r2SCAN + SOC gives GeV4Te8 (F-43m) a total spin magnetisation (μ₀M_spin) of 0.25 T.

r2SCAN+rVV10 gives C18H17BrN2O2 (P21) a mh* along a of 4.1 m0 and an effective mass of holes in the b direction of 15 m0.

r2SCAN+rVV10 predicts that KCu2InCl6 (R-3) has a heat of formation of -1.3 eV per atom.

r2SCAN meta-GGA gives Nb3Al2 (P4/mbm) a density of states within about 0.2 eV of the Fermi energy of 0.371 states/eV per atom.

r2SCAN+rVV10 with HSE06 band edges predicts that Ge vacancy in GeP2 (Pbam) (site 4h at 0.2 0.77 0.5) (remark: further charges may be stable) has a (-1/0) charge transition level above the VBM of 1.32 eV and a (-1/0) charge transition level below the CBM of 0.32 eV.

r2SCAN shifted to the HSE06 gap gives FrPb(CO3)F (P-6m2) a threshold energy for direct absorption of 1 per micrometer of 5.34 eV, a theoretical absorption onset energy minus bandgap of 0.74 eV, a threshold energy for direct absorption of 10 per micrometer of 5.45 eV, a direct-transition absorption coefficient α(589 nm) of 0.00 per μm and an ideal solar cell efficiency for a 0.5 μm thick absorber with direct absorption only of 0.0 %.

r2SCAN+U gives Ac2MgFeO6 (C2/m) an electron effective mass mn* (density of states) of 1.0 m0, an electron effective density of states (Nc) at 300 K of 2.7e+19 per cm³, an E_CBM(opposite spin) − E_CBM of 1.38 eV, an effective hole mass of 2.3 m0, a density of states effective mass of holes of 1.6 m0 and a Nv at 300 K of 5.2e+19 per cm³.

r2SCAN meta-GGA predicts that Y2Zn2In (Cmmm) has an unscreened plasma energy of the conduction electrons of 4.29 eV, a lowest unscreened intraband plasma energy over electric-field directions of 3.64 eV, an energy of the lowest-lying plasmon of 12.81 eV, a quasi-static Q_LSPR (−ε1/ε2) at 633 nm of 0.07, a percentage of solar radiation absorbed by an opaque slab of 43 % and a luminous transmittance T_lum for a 10 nm thin film of 34 %.

r2SCAN meta-GGA gives Ca4PtZn3 (Pmm2) a K0 of 40 GPa.

r2SCAN+U predicts that MgNi2IrO6 (R3) has an electron effective mass mn* (density of states) of 3.3 m0, an electron effective density of states (Nc) at 300 K of 1.5e+20 per cm³, an energy offset of the next same-spin conduction band of 0.32 eV, an E_CBM(opposite spin) − E_CBM of 2.79 eV, an effective hole mass of 2.3 m0 and a density of states effective mass of holes of 5.2 m0.

PET-MAD-S 1.6 (machine-learned potential) gives Cs2GeCl4Br2 (I4/mmm) a K0 of 12 GPa.

HSE06 + SOC gives Si0.5625Ge0.3125Sn0.125/Ge on Ge(001) a valence band offset ΔEv (positive if lower in Ge) of -0.283 eV, a theoretical energy gap of Si0.5625Ge0.3125Sn0.125 of 0.767 eV and a theoretical energy gap of Ge of 0.716 eV.

r2SCAN meta-GGA gives Ti3GaC (Pmmn) a n(Ti 3d) per atom summed over filled states of 2.8, a centroid of the occupied Ti 3d PDOS (EF = 0) of -1.83 eV, a n(Ga 4s) per atom summed over filled states of 1.2, a centroid of the occupied Ga 4s PDOS (EF = 0) of -6.59 eV, a n(Ga 4p) per atom summed over filled states of 2.6 and a centroid of the occupied Ga 4p PDOS (EF = 0) of -2.36 eV.

r2SCAN+rVV10 with HSE06 band edges predicts that a cubic HfN(100)/zircon-type HfSiO4(101) Schottky contact, lattice match 2 (remark: this method failed a lab check: a barrier's change between two metals on one substrate) has a Schottky barrier to the conduction band of 2.40 eV and a Schottky barrier to the valence band of 4.89 eV.

PBEsol+D3 gives La2AsN (P4/mmm) (+1.2% axial strain in the [110] direction) a theoretical electronic band gap of 0.0 eV.

r2SCAN+rVV10 gives Rb3Ba2UTe6 (C2/m) an average Bader charge of Rb of 0.78 e, an average Bader charge of Ba of 1.40 e, an average Bader charge of U of 1.82 e and an average Bader charge of Te of -1.16 e.